DFT results

Crystal & Space group & Theory & Remark & Result \\
\hline
barium magnesium fluoride & Cmc2_1 & r²SCAN & - & unit-cell volume (Z = 4) 347.5 Å³ \\
Mn2STe & P3m1 & r²SCAN & not the ground state & unit-cell volume (4 atoms) 108.4 Å³ \\
PdPtSb2 & P-3m1 & r²SCAN & - & unit-cell volume 83.28 Å³; number of atoms in the cell 4 \\
SnPbSTe & R3m & r²SCAN & - & unit-cell volume (hexagonal axes) 352.4 Å³; number of formula units Z 3 \\
LaY2RhPd2Al3 & Amm2 & GGA-PBEsol & - & unit-cell volume 358.0 Å³; number of formula units Z 2 \\
Cr3Sn & Pm-3n & GGA-PBEsol & - & unit-cell volume 106.0 Å³; number of formula units Z 2 \\
Cs2CaCu2S4 & C2/m & PET-OMAD-S (machine-learned potential) & - & unit-cell volume 438.3 Å³; number of formula units Z 2 \\
SrYAgSe3 & Cmcm & GGA-PBEsol & - & unit-cell volume (24 atoms) 590.8 Å³ \\
silver bismuth sulfide & I4_1/amd & GGA-PBEsol & - & unit-cell volume 343.0 Å³; number of atoms in the cell 16; volume per atom 21.44 Å³ \\
CH4N2O & P2_1/c & HSE06+D3 & - & unit-cell volume (32 atoms) 285.3 Å³ \\
Ga2AlSb3 & C2/m & GGA-PBEsol & - & unit-cell volume (Z = 2) 271.7 Å³; volume per atom 22.64 Å³ \\
Pb3ZrTi2O9 & P4mm & r²SCAN & - & unit-cell volume 202.0 Å³; number of atoms in the cell 15 \\
TaNb4C5 & R-3m & GGA-PBE & - & unit-cell volume (hexagonal axes, 30 atoms) 337.7 Å³; volume per atom 11.26 Å³ \\
NaLi2Si & F-43m & GGA-PBE & - & unit-cell volume (Z = 4) 296.5 Å³; volume per atom 18.53 Å³ \\
strontium metatantalate & P4/mmm & HSE & - & unit-cell volume 122.7 Å³; number of formula units Z 1; volume per atom 13.63 Å³ \\
tricalcium tungstate & R-3 & r2SCAN+U & - & unit-cell volume (hexagonal axes) 832.8 Å³; number of formula units Z 6; volume per atom 13.88 Å³ \\
IrCu2Ni & I4/mmm & r²SCAN & - & unit-cell volume 96.79 Å³; number of formula units Z 2 \\
BaLu2As2 & I4/mmm & OFR2 & - & unit-cell volume (Z = 2) 281.5 Å³ \\
Y5CSe4 & I4/m & DFT-LDA & - & unit-cell volume 421.8 Å³; number of formula units Z 2; volume per atom 21.09 Å³ \\
Rb2GeSe3 & C2/m & HSE & - & unit-cell volume (24 atoms) 863.3 Å³ \\
ScMoC2 & P6_3/mmc & GGA-PBEsol & - & unit-cell volume (8 atoms) 86.66 Å³ \\
BaGa2As2 & P21/c & r²SCAN & - & unit-cell volume (Z = 4) 520.6 Å³; volume per atom 26.03 Å³ \\
SrIrRhO6 & P-31m & r²SCAN & doubtful & unit-cell volume 249.5 Å³; number of formula units Z 2; volume per atom 13.86 Å³ \\
HfOF2 & I4122 & r2SCAN+rVV10 & - & unit-cell volume 656.6 Å³; number of formula units Z 8 \\